DFT results

- KNaEuNbO5 (P4/nmm, No. 129), (001)-oriented surface, top layer half a layer of K, then O, from the bulk band edges: HSE06 surface EA 1.73 eV
- PbSnTe2 (R3m, No. 160), (11-20)-oriented surface, 8.8 Å film: r2SCAN surface EA 3.68 eV
- low-temperature Ru2Ge3, (110)-oriented surface, top layer Ge, then Ge and 2 Ru, from the bulk band edges: HSE06 surface EA 3.53 eV
- Ba2GdNbO6 double perovskite (I4/m, No. 87), (110)-oriented surface, top layer O, then GdNbO2, from the bulk band edges: r2SCAN surface EA 2.09 eV
- Gd2OSe2 (Pnma), (100) surface, ending in Se over Gd, from the bulk band edges: HSE06 surface EA 3.01 eV
- Ba2SrSnSe4 (P2/m, No. 10), (001)-oriented surface, top layer half a layer of BaSn, then 2 Se, from the bulk band edges: HSE06 surface EA 1.04 eV
- Mg3ZnO4 (Cmmm), (201) surface, ending in Mg3ZnO4 over Mg3ZnO4, from the bulk band edges: HSE06 surface EA 0.78 eV
- YIn(BO3)2 (R-3, No. 148), (10-14)-oriented surface, top layer O, then O and YInB2O2, from the bulk band edges: HSE06 surface EA 2.11 eV
- In5P2As3 (C2), (100) surface, 4.7 Å film: HISS surface EA 4.19 eV
- spinel ZnGa2O4, (100)-oriented surface, top layer half a layer of Zn, then 2 O, from the bulk band edges: HSE06 surface EA 3.15 eV
- MgAlF5 (Immm), (101) surface, ending in half a plane of AlF2 over F, from the bulk band edges: HSE06 surface EA 1.49 eV
- Ga2AlSb3 (I-4m2, No. 119), (100)-oriented surface, top layer Ga2AlSb3, then Ga2AlSb3, from the bulk band edges: r2SCAN+rVV10 surface EA 3.95 eV
- Pb3SeTe2 (Pmmn), (010) surface, 12.7 Å film: rSCAN surface EA 3.42 eV
- Pt4S3Se5, bismuth atom occupying a platinum lattice site (site 4 of 4) in a sheet, 8.33% Bi: HSE06 (remark: doubtful) EA 4.75 eV
- SrMgB2O5 (P21/c), (10-1) surface, ending in O over half a plane of B4O4, O, O and Mg, from the bulk band edges: HSE06 surface EA 1.32 eV
- BaLu2O4 (Pnma), (100) surface, ending in half a plane of Ba over O, from the bulk band edges: r2SCAN surface EA -0.56 eV
- AgSb2F12 (P-1, No. 2), (100)-oriented surface, top layer F, then 2 F, from the bulk band edges: r2SCAN+rVV10 surface EA 8.97 eV
- Bi3O2S3 (I4/mmm, No. 139), (001)-oriented surface, top layer S, then Bi, from the bulk band edges: HSE06 surface EA 4.15 eV
- lisiguangite (BiCuPtS3), (010)-oriented surface, top layer BiCuPtS3, then BiCuPtS3, from the bulk band edges: r2SCAN surface EA 4.57 eV
- Cd2GeAs4 (Pnma, No. 62), (001)-oriented surface, top layer 2 As, then 2 Cd, from the bulk band edges: r2SCAN surface EA 4.26 eV
- Li2AgSb (F-43m, No. 216), (331)-oriented surface, top layer half a layer of Li, then Ag, from the bulk band edges: HSE06 surface EA 2.67 eV
- Mg4TeSe3 (R3m), (10-116) surface, ending in Mg4TeSe3 over Mg4TeSe3, from the bulk band edges: r2SCAN+rVV10 surface EA 3.35 eV
- Ca2Ta2O7 (C2/m, No. 12), (110)-oriented surface, 16.3 Å film: r2SCAN surface EA 2.24 eV
- LaY3O6 (Ia-3), (100) surface, ending in half a plane of O over half a plane of Y, Y, 2 O, half a plane of O and 2 O, from the bulk band edges: HSE06 surface EA 1.59 eV
- Ag3VSe2S2 (Cmm2, No. 35), (201)-oriented surface, top layer Se, then Se and 3 Ag, from the bulk band edges: HSE06 surface EA 4.70 eV
- In2AlP3 (Cmc21, No. 36), (010)-oriented surface, 10.5 Å film: r2SCAN surface EA 3.75 eV
- CaCuP4O12 (C2/c), (001) surface, ending in 2 O over O, from the bulk band edges: HSE06 surface EA 5.75 eV
- Mg(H2SO4)2(HSO4)2 (P21/c), (001) surface, ending in O over H (out of HO2), 2 O (out of HO2), H (out of HO), O, half a plane of S, O (out of HO), O, H (out of HO2), 2 O (out of HO2) and Mg, from the bulk band edges: r2SCAN+rVV10 surface EA 2.30 eV
- hexagonal perovskite Ba5Nb4O15, (10-10)-oriented surface, top layer half a layer of O, then Ba2NbO2, from the bulk band edges: r2SCAN surface EA 2.44 eV
- brownmillerite Sr2In2O5, (110)-oriented surface, top layer half a layer of In, then O, from the bulk band edges: r2SCAN surface EA 2.42 eV
- CaTiO3 (Cmcm, No. 63), (001)-oriented surface, top layer O, then Ti2O2, from the bulk band edges: r2SCAN surface EA 4.07 eV
- Mn(SeO3)2 (P21/c, No. 14), (010)-oriented surface, top layer O, then O, Se, O and Mn, from the bulk band edges: HSE06 surface EA 7.20 eV